* C10H16Br4Se (C2/c): r2SCAN+rVV10 mean Bader charge (C) -0.03 e, mean Bader charge (H) 0.05 e, mean Bader charge (Se) 0.67 e, mean Bader charge (Br) -0.29 e